Simulation summary

ScHf2NiCu2Al3 (Amm2, orthorhombic), neutral copper monovacancy, 36 atoms per supercell, pure elements as reference by DFT (r2SCAN) → formation energy 1.80 eV
Ti2Al5 (I4/mmm, tetragonal), neutral native aluminum interstitial, 35-atom simulation cell, Ti-rich chemical potentials by WC (remark: doubtful: it includes the strain energy of another functional's geometry) → formation energy 3.15 eV
CdZn7Se2Te6 (Pmm2, orthorhombic), neutral tellurium monovacancy (site 3 of 4), 32 atoms per supercell, pure elements as reference by DFT-PBEsol → formation energy 2.70 eV
Ba4TiN4 (P-1, triclinic), neutral nitrogen monovacancy, N-rich conditions by DFT (r2SCAN) → formation energy 2.55 eV
ZrVRh6 (P4/mmm, tetragonal), neutral rhodium-on-vanadium antisite defect, 32 atoms per supercell, pure elements as reference by MACE-MPA-0 (machine-learned potential) → formation energy 1.90 eV
PtPd5Ag4 (P4/mmm, tetragonal), neutral platinum monovacancy, 40 atoms per supercell, pure elements as reference by MACE-MPA-0 (machine-learned potential) → formation energy 1.09 eV
Lu2ZrO5 (Cmcm, orthorhombic), neutral lutetium monovacancy, Lu-rich conditions by DFT (r2SCAN) → formation energy 13.62 eV
In6Ga (C2/m), neutral H interstitial, 28-atom cell, In-rich by hybrid DFT (HSE06) (remark: doubtful: it includes the strain energy of another functional's geometry) → formation energy 0.83 eV